DFT results

stannite-type CuZn₂InS₄ was studied in r2SCAN meta-GGA, where its ordinary refractive index equals 2.575 and its refractive index for light polarized along the c axis equals 2.547.
Within r2SCAN meta-GGA, monoclinic CsC₄O₃SF₉ (P2₁, no. 4) is found to have a n_b of 1.428, a refractive index with the optical electric field at polar angle 85° from the z-axis and azimuthal angle 180° from the x-axis of 1.430 and a refractive index with the optical electric field at polar angle 5° from the z-axis and azimuthal angle 0° from the x-axis of 1.441.
Within r2SCAN meta-GGA, layered perovskite calcium pyroniobate (P2₁, no. 4) is found to have a refractive index with the optical electric field at polar angle 1° from the z-axis and azimuthal angle 0° from the x-axis of 2.046, a n_b of 2.127 and a refractive index for polarisation parallel to the a-axis of 2.165. As measured, it has a refractive index of 2.16 (single crystal, middle principal value).
rhombohedral cesium germanium triiodide was studied in r2SCAN and r2SCAN+rVV10, where its ordinary refractive index equals 2.617 and its refractive index for light polarized along the c axis equals 2.596.